With r²SCAN+rVV10 with HSE06 band edges, we obtain for a substitutional lanthanum impurity at the barium site in BaCa₅Te₆ (space group C2/m) (in the growth environment that most promotes this defect) (remark: further charges may be stable) a defect formation energy ΔH_D,q (q = +1, E_F = E_V) of -2.07 eV and a defect formation energy ΔH_D,q (q = 0, E_F = E_V) of 0.16 eV.
Calculations on a substitutional fluorine impurity at the oxygen site in Bi₂Si₂O₇ (space group C2/m) (8j position, fractional coordinates 0.25, 0.15, 0.25, at the defect's most favourable allowed chemical potentials) with r²SCAN with HSE06 band edges (remark: further charges may be stable) yield a defect formation energy ΔH_D,q (q = +1, E_F = E_V) of -1.81 eV, a defect formation energy ΔH_D,q (q = 0, E_F = E_V) of 0.74 eV and a defect formation energy ΔH_D,q (q = -1, E_F = E_V) of 4.42 eV.
With r²SCAN+rVV10 with HSE06 band edges, we obtain for a substitutional nitrogen impurity at the phosphorus site in AgP₁₅ (space group P1̄) (2i site at (0.37, 0.55, 0.63), under the growth conditions most favorable for the defect) a defect formation energy ΔH_D,q (q = 0, E_F = E_V) of 1.18 eV.
Calculations on La on Y's site in Y2(CO3)3 (space group I213) (in the growth that favours it most) with r²SCAN with HSE06 band edges yield a defect formation energy ΔH_D,q (q = 0, E_F = E_V) of 0.13 eV, a defect formation energy ΔH_D,q (q = -1, E_F = E_V) of 6.83 eV, a defect formation energy ΔH_D,q (q = -2, E_F = E_V) of 13.03 eV, a defect formation energy ΔH_D,q (q = -3, E_F = E_V) of 19.98 eV and a defect formation energy ΔH_D,q (q = -4, E_F = E_V) of 27.84 eV.